* CsNaNiF$_6$ (F$\bar{4}$3m, no. 216): MACE-MPA-0 (machine-learned potential) unit-cell volume 628.7 Å³, number of formula units Z 4
* GaAl$_3$As$_2$P$_2$ (Pm, no. 6): SevenNet-0 (machine-learned potential) volume of the unit cell (8 atoms) 177.5 Å³, volume per atom 22.18 Å³
* Li$_2$ClF (P4/mmm, no. 123): DFT-LDA conventional cell volume 48.50 Å³, number of formula units Z 1
* Ti$_4$GaSn (P$\bar{6}$m2, no. 187): mBEEF cell volume (Z = 1) 101.0 Å³
* Zn4SSe2Te (P-4m2): PET-OMat-S (machine-learned potential) cell volume V (8 atoms) 193.0 Å³
* Cd$_4$SnO$_5$ (I4, no. 79): r2SCAN meta-GGA unit cell volume (20 atoms) 274.7 Å³
* La3Pt2In3 (P-62m): r2SCAN meta-GGA conventional cell volume 211.8 Å³, number of formula units Z 1
* CoRu$_2$Au (P4/mmm, no. 123): PET-OMat-S (machine-learned potential) conventional cell volume (4 atoms) 56.03 Å³
* LiTiIrSn (F$\bar{4}$3m, no. 216): r2SCAN meta-GGA cell volume 247.5 Å³, number of atoms in the cell 16, volume per atom 15.47 Å³
* Ba$_2$Ca$_2$Sn$_2$AsP$_3$ (Cm, no. 8): r2SCAN meta-GGA unit cell volume 582.0 Å³, number of atoms in the cell 20
* Cu$_4$ZnSi$_2$S$_7$ (Cc, no. 9): HSE06 hybrid DFT unit cell volume (56 atoms) 1018 Å³, volume per atom 18.17 Å³
* CoNi3Si8 (C2/m): vdW-DF-C09 cell volume V 314.3 Å³, number of formula units Z 2
* Ba$_2$BiNbO$_6$ (Amm2, no. 38): r2SCAN+rVV10 conventional cell volume 332.5 Å³, number of formula units Z 2
* GaScN$_2$ (P3m1, no. 156): DFT (PBEsol) cell volume 102.2 Å³, number of atoms in the cell 8, volume per atom 12.78 Å³
* Sr$_3$Ga$_2$SnGe (Imm2, no. 44): r2SCAN meta-GGA volume of the conventional unit cell 409.2 Å³, number of formula units Z 2, volume per atom 29.23 Å³
* Sr2CaAl7 (P-4m2): OFR2 unit-cell volume (Z = 1) 242.0 Å³
* alpha-PbO2-type tin dioxide (Pbcn, no. 60): rigid-ion Morse (force field) volume of the conventional unit cell 142.2 Å³, number of formula units Z 4
* InAl$_4$P$_5$ (R3m, no. 160): GFN1-xTB (tight binding) unit cell volume (hexagonal axes, 30 atoms) 674.2 Å³
* FeRhNi4 (Amm2): PET-OMat-S (machine-learned potential) unit cell volume 138.8 Å³, number of formula units Z 2
* PdIn3 (Cmcm): PET-OMat-S (machine-learned potential) unit cell volume (16 atoms) 362.5 Å³
* Cu$_5$InTe (P4/mmm, no. 123): vdW-DF-C09 unit cell volume (7 atoms) 111.6 Å³, volume per atom 15.95 Å³
* PbSnS$_2$ (R$\bar{3}$m, no. 166): WC unit cell volume (hexagonal axes) 295.2 Å³, number of formula units Z 3
* Sr$_3$PtTe$_4$ (C2/m, no. 12): r2SCAN+rVV10 unit cell volume 5406 Å³, number of formula units Z 20
* NiS$_4$ (P2/m, no. 10): HSE06+D3 unit cell volume (Z = 1) 83.85 Å³
* BiSeBr (P3m1): r2SCAN+rVV10 unit cell volume (3 atoms) 94.74 Å³
* SrGd$_2$FeS$_5$ (I4/mcm, no. 140): PBE+U cell volume 787.3 Å³, number of formula units Z 4, volume per atom 21.87 Å³
* AuCu3-type Pd$_3$Lu: PET-OMAD-S (machine-learned potential) unit-cell volume 65.12 Å³, number of atoms in the cell 4
* Ba4Ge3S9Cl2 (P63): HSE06+D3 cell volume (36 atoms) 967.3 Å³
* titanium diantimonide (TiSb$_2$) (I4/mcm, no. 140): r2SCAN meta-GGA unit cell volume 260.2 Å³, number of atoms in the cell 12
* TaSrSe$_2$ (P$\bar{6}$m2, no. 187): PET-OMAD-S (machine-learned potential) conventional cell volume 102.2 Å³, number of atoms in the cell 4, volume per atom 25.55 Å³
* Cu$_2$SiSe$_3$ (Cc, no. 9): r2SCAN+rVV10 volume of the unit cell (Z = 4) 489.4 Å³
* hexagonal GaTe (P63/mmc): r2SCAN+rVV10 unit-cell volume 243.4 Å³, number of formula units Z 4